HSE gives MgAs2Br2 (space group R-3m) a HSE06 Fermi surface complexity factor for electrons of 16.0, a smallest principal electron effective mass (HSE06) of 0.25 m₀, a HSE06 conduction-band effective mass in the heavy-mass direction of 2.75 m₀, a minimum vertical separation between the two lowest conduction bands near the CBM (HSE06) of 1.34 eV, an assured electron complexity factor (HSE06) of 1.6 and an assured DOS mass md* for electrons from HSE06 of 0.28 m₀.